Ba3CdSn2O8 (Pm) by DFT (PBEsol) -> bulk modulus K 86 GPa
orthorhombic rubidium triborate (RbB3O5) (No. 19) by r2SCAN meta-GGA -> bulk modulus K 25 GPa
trigonal La3LuO6 (No. 156), +1.2% uniaxial strain along [0001] by PET-OMat-S (machine-learned potential) -> mean atomic volume 15.7 Å³/atom
tetragonal ZrTi2In4 (No. 139) by r²SCAN+SOC -> orbital magnetic moment of zirconium with spins along c -0.003 μ_B, m_L(Zr) with spins along the a direction -0.002 μ_B
cubic LiBa4Np3O12 (No. 229) by r2SCAN meta-GGA -> formation energy per atom -3.22 eV atom⁻¹
tetragonal Cd2SnSiP4 (No. 82) by r2SCAN meta-GGA -> mean atomic volume 23.3 Å³/atom
rhombohedral Fe6ZnInN2 (No. 166) by r2SCAN meta-GGA -> color coordinate L* 72, color coordinate a* -2, colour coordinate b* 1, CIELAB chroma 2
Mg6AlSn (P4/mmm) by r2SCAN meta-GGA (remark: metallic, and in good metals electrons carry most of the heat) -> electronic thermal conductivity κ_e at room temperature estimated using the Wiedemann-Franz law 94 W/mK, ratio of bulk to shear moduli (K/G) 1.71, longitudinal sound velocity 5.49 km/s, shear wave velocity 3.14 km/s, Debye-averaged speed of sound 3.49 km/s, Debye characteristic temperature 374 K, minimum phonon thermal conductivity 0.85 W/mK